DFT results

DFT (PBEsol) run on lithium oxide in Fm-3m, at a pressure of 8 GPa finished: lowest optical phonon frequency at Γ (imaginary shown as negative) = 521.0 cm⁻¹, κ_l,avg (300 K) = 37.55 W/(m·K), isotropic average of the lattice thermal conductivity tensor at 300 K in the absence of isotopic disorder = 39.54 W/(m·K)